crystal; space group; method; bulk modulus [GPa]; measured
Sc4SnSbTe2; P2/m; r2SCAN+rVV10; 68; -
C7H9AgF4O4S2; P-1; r2SCAN+rVV10; 17; -
copper aluminum diselenide; R3m; r2SCAN; 63; CuAlSe2 (chalcopyrite, I-42d): bulk modulus = 84 GPa
InGa3O6; R3; r2SCAN; 212; -
Ag2HfTe3 (silver hafnium telluride); C2/m; r2SCAN+rVV10; 42; -
Cd3HgS3Te; Pmm2; PET-MAD-S 1.6 (machine-learned potential); 53; -
Ca3Pt7B2 (calcium platinum boride); R-3m; r2SCAN; 155; -
ordered Sn0.5Ge0.4Si0.1; Imm2; PBEsol; 53; -